Calculated properties

orthorhombic barium nitridoborate (space group P212121, orthorhombic) was studied in DFT (r2SCAN), where its ω_LO,max equals 1749 cm-1. Within r2SCAN and r2SCAN+rVV10, rhombohedral CoGeTe3 (space group R-3, rhombohedral) is found to have an ω_LO,max of 245 cm-1. Within r2SCAN+U and HSE06, monoclinic Co2VO7P (space group Cm, monoclinic) is found to have an ω_LO,max of 1155 cm-1. monoclinic RbSbO2 (space group C2/c, monoclinic) was studied in DFT (r2SCAN), where its ω_LO,max equals 655 cm-1. orthorhombic NbY3O7 (space group C2221, orthorhombic) was studied in DFT (r2SCAN), where its ω_LO,max equals 863 cm-1. Within r2SCAN and r2SCAN+rVV10, rhombohedral LaSrPSe (space group R3m, rhombohedral) is found to have an ω_LO,max of 289 cm-1. Within DFT (r2SCAN), YSi3N5 (space group P212121) is found to have an ω_LO,max of 1247 cm-1. triclinic MnN2S2 (space group P-1, triclinic) was studied in r2SCAN+rVV10 and PBEsol+U, where its ω_LO,max equals 2401 cm-1. Within DFT (r2SCAN), orthorhombic MgAg2F4 (space group Cmmm, orthorhombic) is found to have an ω_LO,max of 517 cm-1. Ca2Ge (space group Pnma) was studied in DFT (r2SCAN), where its ω_LO,max equals 227 cm-1. Within DFT (r2SCAN), triclinic SnPdAg2F8 (space group P-1, triclinic) is found to have an ω_LO,max of 607 cm-1. Sr2SnIrO6 (space group P21/c) was studied in r2SCAN and HSE06, where its ω_LO,max equals 739 cm-1. Within r2SCAN and r2SCAN+rVV10, HgReO4 (space group P21/c) is found to have an ω_LO,max of 1001 cm-1. orthorhombic HfMnSr2S5 (space group Cmc21, orthorhombic) was studied in r2SCAN and PBEsol+U, where its ω_LO,max equals 360 cm-1. monoclinic ordered Mg0.5Cd0.5S (space group Cm, monoclinic) was studied in DFT (r2SCAN), where its ω_LO,max equals 394 cm-1.